Simulation summary

According to vdW-DF-cx, cubic Mg2Pb (Fm-3m, no. 225) has a unit cell volume of 327.4 Å³ and a number of formula units Z of 4.
At the WC level, hexagonal KLiS (P6_3/mmc, no. 194) shows a cell volume V (Z = 2) of 134.2 Å³.
According to DFT-PBE, orthorhombic TiCoCu2Al2 (Amm2, no. 38) has a volume of the conventional unit cell of 159.6 Å³, a number of formula units Z of 2 and a volume per atom of 13.30 Å³.
According to rVV10, triclinic C18H4Cl4Sb4S4 (P-1, no. 2) has a unit cell volume (Z = 1) of 583.9 Å³.
According to PET-OMAD-S (machine-learned potential), rhombohedral InBSb2 (R3m, no. 160) has a unit cell volume (hexagonal axes, 12 atoms) of 301.8 Å³ and a volume per atom of 25.15 Å³.
According to r²SCANh, rhombohedral AgTaO3 (R-3c, no. 167) has a unit cell volume (hexagonal axes, Z = 6) of 361.8 Å³ and a volume per atom of 12.06 Å³.
According to r²SCAN+rVV10, hexagonal B5C6N5 (P-6m2, no. 187) has a conventional cell volume (Z = 1) of 140.3 Å³.
At the DFT-r2SCAN level, monoclinic BiIrO4 (P2_1/c, no. 14) shows a unit cell volume of 303.1 Å³ and a number of atoms in the cell of 24.
At the DFT-r2SCAN level, rhombohedral Ce3Pt2 (R-3, no. 148) shows a unit-cell volume (hexagonal axes, 45 atoms) of 1199 Å³.
At the DFT-r2SCAN level, Cs2BaNpO6 (Fm-3m) shows a volume of the conventional unit cell of 792.8 Å³ and a number of formula units Z of 4.
According to revPBE, monoclinic Pt3PdGeSi3 (Pm, no. 6) has a volume of the unit cell (8 atoms) of 128.0 Å³ and a volume per atom of 16.01 Å³.
At the PET-MAD-S 1.6 (machine-learned potential) level, cubic PaRu2In (Fm-3m, no. 225) shows a cell volume of 288.9 Å³ and a number of atoms in the cell of 16.